First-principles data

According to DFT-r2SCAN, LaLuY2O6 (lanthanum lutetium yttrium oxide) in Pm, monoclinic has a mean distance from La to its 7 nearest neighbours of 2.498 Å and a mean distance from Lu to its 7 nearest neighbours of 2.340 Å.